We ran an optimally tuned hybrid (PBE-based, with a spin-orbit correction) on orthorhombic BaCuScSe3 (Cmcm, #63) and found that its calculated smallest vertical gap minus fundamental gap at the optimally tuned hybrid level is 0.32 eV.
When trigonal SmHfN2Br (P3m1, #156) (temperature: 300) is calculated with Boltzmann equation in PET-OMat, on a structure that the potential relaxed and DFT didn't, the orientationally averaged κph at T = 300 K from the BTE with MLIP force constants is 9.96 W/(m·K), the lattice thermal conductivity along the most conductive direction at 300 K from the Boltzmann transport equation with a machine-learned potential is 14.52 W/(m·K), the MLIP-BTE phonon thermal conductivity at 300 K, minimised over all directions is 0.83 W/(m·K), the κL anisotropy (max/min) at 300 K from the phonon BTE with an ML potential is 17.57, the isotopically pure mean κL at 300 K (MLIP, BTE) is 10.20 W/(m·K) and the average fractional linewidth Γ/ω at T = 300 K from the phonon BTE with an ML potential is 1.0 %.